Within r2SCAN, Cu21W11Se4S40 in C2 is found to have a cell volume V of 3447 Å³ and a number of atoms in the cell of 152. Within r2SCAN, GdAuSi in P6_3/mmc is found to have a cell volume V (Z = 2) of 127.3 Å³.